First-principles data

orthorhombic Mn-Pd compound Mn₃Pd₅ (space group Cmmm, orthorhombic)
functional: r²SCAN
manganese phonon band centre: 175 cm^-1
palladium phonon band centre: 137 cm^-1